Compound  Symmetry  Functional  Reuss bulk modulus at 300 K from a machine-learning interatomic potential [GPa]
BaRh4Bi12  Im-3  a learned potential, Reuss's bound at 300 K, on a structure that the potential relaxed and DFT didn't  73.6
Li3PdAg2  P-3m1  a learned potential, Reuss's bound at 300 K, on a structure that the potential relaxed and DFT didn't  49.4